First-principles data

According to r2SCAN+rVV10, Ag4TeSe5 (I4/m) has a shear modulus of 24 GPa and a modulus of elasticity in tension of 65 GPa.